First-principles data

| Compound | Space group | Method | Remark | Result |
|---|---|---|---|---|
| RhIr2B3 | No. 194 | DFT-r2SCAN | - | cell volume (Z = 2) 124.1 Å³ |
| LaAgSnSe3 | No. 156 | r²SCAN+rVV10 | - | cell volume (6 atoms) 160.6 Å³; volume per atom 26.76 Å³ |
| AgHfPO5 | No. 15 | DFT-PBEsol | - | cell volume (32 atoms) 421.5 Å³ |
| BaMnCl4 | No. 141 | r²SCAN+U+rVV10 | - | cell volume 787.4 Å³; number of formula units Z 4; volume per atom 32.81 Å³ |
| NiAu2InSn | No. 156 | PET-MAD-S 1.6 (machine-learned potential) | - | cell volume (Z = 1) 98.85 Å³ |
| MnSnCl6 | No. 149 | WC | not the ground state | cell volume (8 atoms) 182.5 Å³ |
| K2MgH4 | No. 139 | r²SCAN+rVV10 | - | cell volume 214.1 Å³; number of atoms in the cell 14 |
| chalcopyrite CuInSe2 | No. 122 | PET-OMat-S (machine-learned potential) | - | cell volume 405.7 Å³; number of atoms in the cell 16; volume per atom 25.36 Å³ |
| K2NaRhH6 | P-3m1 | MACE-MPA-0 (machine-learned potential) | - | cell volume 165.6 Å³; number of atoms in the cell 10; volume per atom 16.56 Å³ |
| Ir3Rh | No. 139 | DFT-PBEsol | - | cell volume (8 atoms) 111.4 Å³ |
| BC8 Si | - | DFT-PBEsol | - | cell volume (16 atoms) 288.3 Å³ |
| Pb4AsSbBr2 | P2/m | PET-OMat-S (machine-learned potential) | - | cell volume (8 atoms) 265.5 Å³ |
| Co2TeO6 | No. 12 | r²SCAN+U+rVV10 | - | cell volume 375.1 Å³; number of formula units Z 4 |
| VPt12Sn3 | P4/mmm | DFT-r2SCAN | - | cell volume (Z = 1) 255.0 Å³; volume per atom 15.94 Å³ |
| Ti3MoAlCo | No. 38 | DFT-r2SCAN | - | cell volume (Z = 4) 364.2 Å³ |
| BaSe2S | P-421m | DFT-HSE06 | - | cell volume 224.2 Å³; number of formula units Z 2 |
| RuCuAl | No. 216 | RPBE | - | cell volume (Z = 4) 187.6 Å³ |
| Y4HfRh5 | No. 123 | DFT-r2SCAN | - | cell volume 193.9 Å³; number of atoms in the cell 10 |
| C8H20N2O2S | No. 15 | r²SCAN+rVV10 | - | cell volume 1090 Å³; number of formula units Z 4; volume per atom 8.260 Å³ |
| BaCa3MgTe5 | Cm | DFT-PBEsol | - | cell volume (Z = 2) 641.9 Å³ |
| TiFe2Ga | No. 123 | DFT-PBEsol | - | cell volume 47.50 Å³; number of atoms in the cell 4 |
| C10H8BCl2N2 | No. 2 | PET-OMat-S+D3(BJ) (machine-learned potential) | - | cell volume (46 atoms) 507.8 Å³ |
| YMg5Rh | No. 63 | DFT-PBEsol | - | cell volume (Z = 4) 598.9 Å³ |
| Nb3Zn2 | No. 139 | DFT-r2SCAN | - | cell volume 167.6 Å³; number of formula units Z 2 |
| BeZnCd2SeTe3 | Cm | HISS | - | cell volume 452.6 Å³; number of formula units Z 2; volume per atom 28.29 Å³ |
| ZnCd3STe3 | Cm | DFT-r2SCAN | - | cell volume 492.2 Å³; number of formula units Z 2 |
| Ba2Pt2Pd2P3 | No. 119 | DFT-r2SCAN | - | cell volume 366.0 Å³; number of atoms in the cell 18 |
| MgO | No. 194 | DFT-PBEsol | - | cell volume 71.65 Å³; number of formula units Z 2 |
| AgCuS | No. 198 | DFT-r2SCAN | - | cell volume 201.2 Å³; number of formula units Z 4 |
| NbW2TaSe8 | No. 156 | PBE+D3(BJ) | - | cell volume 246.8 Å³; number of formula units Z 1 |
| CsCu6Ge2 | No. 123 | DFT-r2SCAN | - | cell volume (Z = 1) 169.7 Å³; volume per atom 18.86 Å³ |
| InSbS | No. 8 | HSE06+D3 | - | cell volume (Z = 4) 335.7 Å³ |